{"compound": "Sr-Ca-Mg-Bi compound SrCaMgBi2", "space_group": "Cmc2_1", "method": "r2SCAN+rVV10", "mean Bader atomic volume of strontium [Å^3]": 22.6, "mean Bader atomic volume of calcium [Å^3]": 15.5, "mean Bader atomic volume of magnesium [Å^3]": 8.4, "mean Bader atomic volume of bismuth [Å^3]": 58.2}
{"compound": "Mg2Sc3TiC2Sn2", "space_group": "Fmmm", "method": "r²SCAN", "mean interatomic distance between titanium and its 2 nearest neighbouring atoms [Å]": 2.122}
{"compound": "CaScSi3O8(OH)", "space_group": "P-1", "method": "HSE", "optical permittivity ε_opt": 2.77, "refractive index": 1.66, "refractive index anisotropy (Δn)": 0.042, "reflectivity below the band gap": 0.062, "electronic polarizability αe [Å³ per formula unit]": 15.3}
{"compound": "CoNi4Rh2Ir", "space_group": "P2/m", "method": "r²SCAN", "number of 3d electrons per cobalt atom in filled states": 7.7, "normalized first moment of the occupied Co 3d projected density of states about EF [eV]": -2.77, "number of 3d electrons per nickel atom in filled states": 8.7, "normalized first moment of the occupied Ni 3d projected density of states about EF [eV]": -2.26, "number of 4d electrons per rhodium atom in filled states": 8.3, "normalized first moment of the occupied Rh 4d projected density of states about EF [eV]": -3.18}
{"compound": "ordered MoS0.5Se1.5", "space_group": "P-1", "method": "rMS-RPBEl", "remark": "doubtful: it includes the strain energy of another functional's geometry", "formation enthalpy [eV atom⁻¹]": -0.50}
{"compound": "SrCoN3", "space_group": "Cmcm", "method": "r²SCAN", "Fermi-level DOS projected onto Sr 4d orbitals (per eV per Sr atom)": 0.053, "Fermi-level DOS projected onto Co 3d orbitals (per eV per Co atom)": 0.35, "Fermi-level DOS projected onto N 2p orbitals (per eV per N atom)": 0.13}
{"compound": "Ti2CrGe2 (titanium chromium germanide)", "space_group": "P4/mbm", "method": "r²SCAN", "Cr NQCC (absolute value) [MHz]": 5.29, "highest Cr NQR frequency [MHz]": 2.64, "Ge-site Vzz [×10²¹ V/m²]": 7.46, "ηQ(Ge)": 0.27, "Ge NQCC (absolute value) [MHz]": 35.4, "highest Ge NQR frequency [MHz]": 5.86}
{"compound": "FeSO3·3H2O", "space_group": "P2_1/c", "method": "HSE", "maximum absolute local magnetic moment on Fe (atomic-sphere integration) [Bohr magnetons]": 3.47}
{"compound": "lithium metasilicate", "space_group": "Cmc2_1", "system": "temperature: 300", "method": "r²SCAN", "κph ∥ c (300 K, BTE, r2SCAN) [W m-1 K-1]": 15.86}
{"compound": "Gd2C3", "space_group": "I-43d", "method": "r²SCAN", "bulk modulus K [GPa]": 117}
{"compound": "K3OBr", "space_group": "Pm-3m", "method": "r2SCAN+rVV10", "bulk modulus K [GPa]": 24}
{"compound": "Rh-Ir-Zn compound Rh4IrZn5", "space_group": "P4/mmm", "method": "r²SCAN", "ε2^inter(3 eV)": 12, "ε2^inter(5 eV)": 4.5}
{"compound": "CoO8Cl2", "space_group": "R-3", "system": "two-dimensional crystal, 1 monolayer", "method": "mBEEF", "CBM depth below vacuum [eV]": 6.36}
{"compound": "melt-quenched amorphous SiN1.333", "system": "Si-site In", "method": "HSE", "remark": "this method missed its lab check in oxides; a learned potential made the glass; only 3 of 6 sites gave a value", "standard deviation of the vertical -3 → -2 trap level above the valence band edge, taken over sites [eV]": 0.44}
{"compound": "Ca2MgNi4Ge3", "space_group": "P-4m2", "method": "r²SCAN", "unscreened Drude plasma frequency ħω_p [eV]": 4.42, "lowest of the three principal unscreened plasma energies [eV]": 3.79, "position of the lowest plasmon resonance [eV]": 15.15, "negative of the ratio of the real to the imaginary part of the permittivity at 633 nm": 0.61, "solar absorptance at zero transmittance [%]": 36, "daylight transmission at 10 nm thickness [%]": 39}
{"compound": "LaYS2F2", "space_group": "P4mm", "method": "r²SCAN", "Fröhlich coupling constant α for electrons": 1.69, "stabilisation energy of the electron polaron [meV]": 74, "electron-polaron mass m_pol [m0]": 0.63, "Fröhlich α (holes)": 2.98, "hole polaron stabilization energy [meV]": 133}
{"compound": "calcium oxalate", "space_group": "Pmna", "system": "O-site F, lattice site 4h, frac. coords 0 0.47 0.18, in the growth limit where the defect forms most readily", "method": "r2SCAN with HSE06 band edges", "E_form at the VBM (q = +1) [eV]": -0.36, "E_form at the VBM (q = 0) [eV]": 2.32}
{"compound": "hexagonal GeSb2Te4", "space_group": "R-3m", "system": "(0001) surface, ending in Te over Sb, from the bulk band edges", "method": "HSE", "CBM depth below vacuum [eV]": 4.13}
{"compound": "Na6ZnGe2", "space_group": "C2/m", "method": "r²SCAN", "formation enthalpy [eV atom⁻¹]": -0.15}
{"compound": "Sc4SbS4", "space_group": "I4/m", "method": "HSE", "density of states within about 0.2 eV of the Fermi energy [states/eV per atom]": 0.246}
{"compound": "MgY2S3 (magnesium yttrium sulfide)", "space_group": "P-3m1", "method": "HSE", "density of states within about 0.2 eV of the Fermi energy [states/eV per atom]": 0.215}
{"compound": "FeTi3Sn2(PO4)6", "space_group": "P1", "method": "r2SCAN+U", "formation enthalpy [eV atom⁻¹]": -2.58}
{"compound": "Cu6TaO8Cl", "space_group": "Fm-3m", "system": "(111) face", "method": "r2SCAN+U+rVV10", "remark": "may be polar", "surface formation energy [J/m^2]": 1.04}
{"compound": "Pb2Bi2Se5 (lead bismuth selenide)", "space_group": "P-3m1", "system": "holes in the valence band", "method": "HSE06+SOC", "Seebeck coefficient S at T = 900 K and doping concentration 1e+19 cm⁻³ [μV K⁻¹]": 254, "Seebeck coefficient S at T = 900 K and doping concentration 1e+20 cm⁻³ [μV K⁻¹]": 293, "Seebeck coefficient S at T = 900 K and doping concentration 1e+21 cm⁻³ [μV K⁻¹]": 119}
{"compound": "Ru6Si (ruthenium silicide)", "space_group": "P6_3/m", "method": "r²SCAN", "cell volume per atom [Å3/atom]": 13.3}
{"compound": "ordered K2Se0.5S2.5", "space_group": "Cm", "method": "r²SCAN", "minimum optical phonon frequency ω_min at the Γ point (imaginary modes negative) [1/cm]": 64.24, "average high-frequency dielectric constant": 4.003, "long-wavelength index of refraction (isotropic average)": 2.001}
{"compound": "zinc sulphide", "space_group": "P3m1", "system": "temp. 300 K", "method": "r²SCAN", "median phonon MFP for thermal transport [nm]": 340, "median group velocity vg of the heat carriers [km s⁻¹]": 2.7, "median lifetime of heat-carrying phonons [ps]": 130}
{"compound": "BiIn3S4 (bismuth indium sulfide)", "space_group": "Cc", "method": "HSE06+SOC", "electrical conductivity per relaxation time σ/τ of the undoped material at 600 K [×10¹⁸ per Ω m s]": 0.00020, "electrical conductivity per relaxation time σ/τ of the undoped material at 900 K [×10¹⁸ per Ω m s]": 0.011}
{"compound": "Ni-Ru-Rh compound Ni3RuRh3", "space_group": "P6_3/m", "method": "r²SCAN", "net magnetization [μB per atom]": 0.45}
{"compound": "Ca2CdAs2 (calcium cadmium arsenide)", "space_group": "Cmc2_1", "method": "HSE06+SOC", "intrinsic carrier concentration at 900 K [cm^-3]": 2e+15}
{"compound": "La12GaSi5 (lanthanum gallium silicide)", "space_group": "Immm", "method": "r²SCAN", "shear modulus μ [GPa]": 21.3, "E-modulus [GPa]": 54.9, "Poisson ratio (ν)": 0.29, "calculated density [g/cm^3]": 5.75, "inverse volume compressibility [GPa]": 42.8, "elastic anisotropy index Aᵁ": 0.16}
{"compound": "Rb3RhF7 (rubidium rhodium fluoride)", "space_group": "Cm", "method": "r²SCAN", "calculated bandgap [eV]": 0.50}